DFT results

Q: What does SevenNet-l3i5 (machine-learned potential) give for O$_{4}$TiV [I$\bar{4}$m2]?
A: The unit cell volume (12 atoms) is 139.3 Å³.

Task: estimate the r²SCAN result for Ir$_{2}$Mn [P4/mmm].
Answer: unit cell volume (6 atoms) 82.86 Å³ and volume per atom 13.81 Å³

Task: estimate the r²SCAN result for AgCrS$_{4}$Ti [I2$_{1}$2$_{1}$2$_{1}$].
Answer: unit cell volume 538.4 Å³, number of atoms in the cell 28 and volume per atom 19.23 Å³

Q: What does MACE-MPA-0 (machine-learned potential) give for Al$_{4}$RhRu$_{2}$ [R$\bar{3}$m]?
A: The unit cell volume (hexagonal axes, 21 atoms) is 313.0 Å³ and the volume per atom is 14.90 Å³.

Task: estimate the MACE-MPA-0 (machine-learned potential) result for MoN$_{2}$V [P$\bar{6}$m2].
Answer: unit cell volume (Z = 1) 37.58 Å³ and volume per atom 9.394 Å³

Task: estimate the LDA result for In2NP [P-4m2].
Answer: unit cell volume 77.44 Å³ and number of atoms in the cell 4

Task: estimate the PET-OMAD-S (machine-learned potential) result for Hf$_{3}$S$_{8}$Ti [R$\bar{3}$m].
Answer: unit cell volume (hexagonal axes) 763.2 Å³ and number of formula units Z 3

Task: estimate the r²SCAN+rVV10 result for SnSi3Te4 [R3m].
Answer: unit cell volume (hexagonal axes, 24 atoms) 660.0 Å³